As2O6Sr (C2/c, no. 15)
functional: r²SCAN
average volume per atom: 13.0 A^3/atom

Hf6RhSb2 (P-62m)
functional: r²SCAN
real part of the dielectric constant at a wavelength of 633 nm: -1.4
imaginary permittivity ε″ at 633 nm: 22

B3KO9Sr4 (Ama2, no. 40)
functional: r²SCAN
remark: signs depend on the cell's orientation
lattice contribution to the linear electro-optic coefficient r42: 0.94 pm/V
lattice contribution to the linear electro-optic coefficient r23: 0.41 pm/V
lattice contribution to the linear electro-optic coefficient r51: -0.46 pm/V
lattice contribution to the linear electro-optic coefficient r13: -0.42 pm/V
lattice contribution to the linear electro-optic coefficient r33: 0.00 pm/V

CsPt2Se3 (R-3m, no. 166)
functional: r2SCAN+rVV10 shifted to the HSE06 gap
no(589 nm): 4.33
refractive index at 589 nm for light polarized along c: 2.70